{"compound": "Cu3AgGa4O8", "space_group": "R-3m", "method": "r²SCAN", "volume of the unit cell (hexagonal axes, Z = 3) [Å³]": 535.7}
{"compound": "MgHg6Te7", "space_group": "R3m", "method": "AM05", "volume of the unit cell (hexagonal axes, Z = 3) [Å³]": 1473, "volume per atom [Å³]": 35.07}
{"compound": "Cs3Rb2CuBiSb", "space_group": "R3m", "method": "BLYP", "volume of the unit cell (hexagonal axes) [Å³]": 1144, "number of formula units Z": 3}
{"compound": "K2SBr5Cl", "space_group": "I4mm", "method": "r²SCAN", "volume of the unit cell (Z = 2) [Å³]": 537.8}
{"compound": "MnPdNi6", "space_group": "P4/mmm", "method": "PET-OMat-S (machine-learned potential)", "volume of the unit cell [Å³]": 93.02, "number of atoms in the cell": 8}
{"compound": "Al3P2Sb", "space_group": "Imm2", "method": "r²SCAN", "volume of the unit cell [Å³]": 277.5, "number of formula units Z": 2}
{"compound": "SiGe", "space_group": "C2/m", "method": "LDA", "volume of the unit cell (16 atoms) [Å³]": 329.6}
{"compound": "Li3YV4O12", "space_group": "P1", "method": "PBE+U", "volume of the unit cell (20 atoms) [Å³]": 200.8}
{"compound": "Pr2Cd3Sb4", "space_group": "Cmc21", "method": "r2SCAN+rVV10", "volume of the unit cell (144 atoms) [Å³]": 3946}
{"compound": "Rb2KRh2I9", "space_group": "P-3m1", "method": "vdW-DF-cx", "volume of the unit cell [Å³]": 1043, "number of atoms in the cell": 28, "volume per atom [Å³]": 37.24}
{"compound": "MoRu2Al", "space_group": "Fm-3m", "method": "PET-OMat-S (machine-learned potential)", "volume of the unit cell [Å³]": 228.0, "number of formula units Z": 4}
{"compound": "AsRhF6", "space_group": "R-3", "method": "r²SCAN", "volume of the unit cell (hexagonal axes, Z = 3) [Å³]": 312.2}
{"compound": "AgMgZnGaS4", "space_group": "I-4", "method": "vdW-DF3-opt2", "volume of the unit cell (Z = 2) [Å³]": 340.6, "volume per atom [Å³]": 21.29}
{"compound": "SrScPO", "space_group": "Pmc21", "method": "r2SCANh", "volume of the unit cell [Å³]": 190.3, "number of formula units Z": 2}
{"compound": "CdZr3", "space_group": "Fmmm", "method": "SevenNet-0 (machine-learned potential)", "volume of the unit cell (16 atoms) [Å³]": 359.0}
{"compound": "MgMnO2", "space_group": "P3m1", "method": "r²SCAN", "remark": "not the ground state", "volume of the unit cell [Å³]": 50.54, "number of atoms in the cell": 4}